Simulation summary

[SevenNet-0 (machine-learned potential)] Ca₂Ag₃La (space group P4/mmm): volume of the unit cell = 159.7 Å³, number of atoms in the cell = 6
[DFT (r2SCAN)] CsAgO₂ (space group Cmcm): cell volume V (Z = 4) = 386.9 Å³
[r²SCAN+rVV10] KMn₄As₃ (space group P4/mmm): conventional cell volume = 192.0 Å³, number of atoms in the cell = 8, volume per atom = 24.00 Å³
[DFT (r2SCAN)] 4H-BaRhO3 (space group P63/mmc): unit cell volume (20 atoms) = 275.8 Å³